r2SCAN+rVV10 predicts that La7ReBr12 (R-3) has a states at Fermi level with spin-orbit coupling of 0.18 per eV per atom. r²SCAN gives Hf4Co2Zn5 (P2/m) a states at Fermi level with spin-orbit coupling of 0.55 per eV per atom and a cohesive energy with spin-orbit coupling of 3.93 eV/atom. r²SCAN predicts that Ta3Pt4 (I4/mmm) has a states at Fermi level with spin-orbit coupling of 0.46 per eV per atom and a cohesive energy with spin-orbit coupling of 6.88 eV/atom. r²SCAN gives Ca2Cu3AgSn4 (P-4m2) a states at Fermi level with spin-orbit coupling of 0.36 per eV per atom. r²SCAN predicts that RbPdTl (P21/m) has a states at Fermi level with spin-orbit coupling of 0.31 per eV per atom. r²SCAN gives Au3Sb (Cmcm) a states at Fermi level with spin-orbit coupling of 0.30 per eV per atom. r²SCAN gives CaAuGa (Imm2) a states at Fermi level with spin-orbit coupling of 0.47 per eV per atom. r2SCAN+U predicts that Ca3AcTi4O12 (Pm) has a states at Fermi level with spin-orbit coupling of 0.15 per eV per atom.